DFT results

| Compound | Space group | Functional | Result |
|---|---|---|---|
| RuCoSi2 | No. 99 | GGA-PBE | volume of the conventional unit cell 49.47 Å³; number of formula units Z 1; volume per atom 12.37 Å³ |
| Ti2Zn3Si | C2/m | r2SCAN meta-GGA | conventional cell volume 363.1 Å³; number of formula units Z 4 |